Computed values

DFT (LDA) predicts that InAl2BSb4 (R3m) has a volume of the unit cell (hexagonal axes) of 646.7 Å³ and a number of atoms in the cell of 24.
DFT-r2SCAN gives Y7Zr8IrN16 (yttrium zirconium iridium nitride) (P-1) a volume of the conventional unit cell (Z = 1) of 417.3 Å³ and a volume per atom of 13.04 Å³.
DFT-r2SCAN predicts that the Ca-Mg-Bi compound CaMg2Bi2 (P-3m1) has a conventional cell volume (5 atoms) of 150.4 Å³ and a volume per atom of 30.07 Å³.
SevenNet-l3i5 (machine-learned potential) gives B2 PtAl (Pm-3m) a unit cell volume of 29.53 Å³ and a number of atoms in the cell of 2.
DFT-r2SCAN gives orthorhombic-I zirconia a unit cell volume (24 atoms) of 271.2 Å³.
DFT-PBEsol gives the Pd-Ni compound Pd5Ni7 (C2/m) a unit cell volume (Z = 2) of 295.6 Å³.
DFT (LDA) predicts that AuSeCl (P-1) has a unit-cell volume of 144.4 Å³ and a number of atoms in the cell of 6.
r2SCAN+rVV10 predicts that K2HfCl8 (potassium hafnium chloride) (C2/m) has a unit cell volume (22 atoms) of 692.3 Å³ and a volume per atom of 31.47 Å³.
PET-MAD-S 1.6 (machine-learned potential) gives SnGe5 (tin germanide) (C2/m) a unit-cell volume (Z = 4) of 598.6 Å³ and a volume per atom of 24.94 Å³.
PET-OMat-S (machine-learned potential) gives the Fe-Ni compound Fe13Ni (Amm2) a cell volume of 289.5 Å³ and a number of formula units Z of 2.
DFT-PBE predicts that Sn2Si3Ge5 (Imm2) has a cell volume V of 496.4 Å³ and a number of formula units Z of 2.
r2SCAN+U gives FeTcF7 (iron technetium fluoride) (Cm) a unit-cell volume (18 atoms) of 246.6 Å³.